tetragonal Cr₃PdPt₁₂ (P4/mmm) was studied in r2SCAN meta-GGA, where its Cr–Pt nearest-neighbor distance equals 2.72 angstrom, its minimum Pt–Pt interatomic distance equals 2.74 angstrom and its Pd–Pt nearest-neighbor distance equals 2.76 angstrom.